DFT results

revPBE+D3(BJ) run on cubic RbPbBr3 (Pm-3m) finished: unit-cell volume (Z = 1) = 208.3 Å³, volume per atom = 41.67 Å³
DFT (PBEsol) run on Sc5Pt4Zn (P4/mmm) finished: unit-cell volume (Z = 1) = 173.9 Å³
MACE-MPA-0 (machine-learned potential) run on KCrAs₂S₇ (#5) finished: unit-cell volume = 581.0 Å³, number of formula units Z = 2
hybrid DFT (HSE06) run on Cd₃BeSe₄ (#121) finished: unit-cell volume (Z = 2) = 405.9 Å³
Stillinger-Weber (force field) run on Cd₅ZnS₅Se (#3) finished: unit-cell volume = 292.9 Å³, number of formula units Z = 1, volume per atom = 24.41 Å³
DFT (r2SCAN) run on NaSbS₂ (#9) finished: unit-cell volume (16 atoms) = 406.1 Å³, volume per atom = 25.38 Å³
PET-OMat-S (machine-learned potential) run on ScGe₃B₃ (#160) finished: unit-cell volume (hexagonal axes) = 355.0 Å³, number of formula units Z = 3
mBEEF run on Nb2C (P-3m1) finished: unit-cell volume = 41.58 Å³, number of atoms in the cell = 3, volume per atom = 13.86 Å³
r2SCAN+U run on CuPtO₂ (#53) finished: unit-cell volume = 94.56 Å³, number of atoms in the cell = 8, volume per atom = 11.82 Å³
GFN1-xTB (tight binding) run on AgCu₈ (#12) finished: unit-cell volume = 260.7 Å³, number of atoms in the cell = 18
r2SCANh run on Ag16Ga8AlB7O32 (I-4) finished: unit-cell volume (128 atoms) = 1457 Å³, volume per atom = 11.38 Å³
mBEEF run on Sm2Rh6BC (Fm-3m) (remark: doubtful: the cell isn't fully relaxed) finished: unit-cell volume (Z = 4) = 588.2 Å³
MACE-MPA-0 (machine-learned potential) run on AuCuO₄ (#38) (remark: doubtful: it relaxed to a cell whose proportions differ from the given one's by over 8%) finished: unit-cell volume = 148.0 Å³, number of atoms in the cell = 12, volume per atom = 12.33 Å³
DFT (PBEsol) run on InGa₂AlP₂N₂ (#3) finished: unit-cell volume = 130.2 Å³, number of formula units Z = 1, volume per atom = 16.27 Å³
DFT (PBEsol) run on MnIrPtAu (#47) finished: unit-cell volume (Z = 1) = 58.74 Å³
SevenNet-0 (machine-learned potential) run on MnCu5Ge2 (Amm2) (remark: not the ground state) finished: unit-cell volume (16 atoms) = 206.2 Å³, volume per atom = 12.89 Å³